At the r²SCAN level, N$_{15}$Y$_{13}$ (P4/nmm) shows a unit cell volume of 850.6 Å³, a number of atoms in the cell of 56 and a volume per atom of 15.19 Å³.
According to r²SCAN, Si$_3$Sr (I4/mmm) has a unit cell volume of 656.3 Å³, a number of atoms in the cell of 32 and a volume per atom of 20.51 Å³.
At the r²SCAN level, Ni$_2$RuY$_3$ (P4/mmm) shows a unit cell volume of 115.7 Å³ and a number of atoms in the cell of 6.
According to r2SCAN+U, Ba$_2$FeO$_6$Os (C2/m) has a unit cell volume (20 atoms) of 296.2 Å³ and a volume per atom of 14.81 Å³.
At the r2SCAN+rVV10 level, Cs2PdI4 (P4/mmm) shows a unit cell volume (Z = 1) of 342.7 Å³ and a volume per atom of 48.96 Å³.
At the r2SCAN+rVV10 level, C$_{16}$H$_7$CuN$_9$ (P$\bar{1}$) shows a unit cell volume (66 atoms) of 748.4 Å³.
According to r2SCAN+D4, caustic soda (NaOH) (Pbcm) has a unit cell volume of 111.5 Å³ and a number of atoms in the cell of 12.
At the r2SCAN+U level, rhombohedral gadolinium chromium borate shows a unit cell volume (hexagonal axes, 60 atoms) of 586.2 Å³.
At the HSEsol level, CsKNaTlF6 (P-1) shows a unit cell volume of 728.4 Å³ and a number of atoms in the cell of 40.
According to r²SCAN, anhydrous calcium sulfate (CaSO$_4$) (I$\bar{4}$) has a unit cell volume (12 atoms) of 294.0 Å³.
According to r²SCAN, Li$_2$S$_4$SnTh (P2/m) has a unit cell volume (8 atoms) of 178.3 Å³ and a volume per atom of 22.29 Å³.
At the SCAN level, uranium diarsenide (UAs$_2$) (P4/nmm) shows a unit cell volume (6 atoms) of 123.8 Å³.
According to r²SCAN, CSb$_2$Sc$_4$ (I4/mmm) has a unit cell volume (Z = 2) of 293.1 Å³ and a volume per atom of 20.94 Å³.
At the PBE+D3(BJ) level, hafnium(IV) chloride (HfCl$_4$) (P2/c) shows a unit cell volume (10 atoms) of 269.8 Å³ and a volume per atom of 26.98 Å³.
At the r2SCAN+rVV10 level, F$_{12}$PbSb$_2$ (P$\bar{1}$) shows a unit cell volume of 198.6 Å³ and a number of atoms in the cell of 15.
According to optB88-vdW, chalcopyrite zinc tin nitride has a unit cell volume of 222.4 Å³ and a number of atoms in the cell of 16.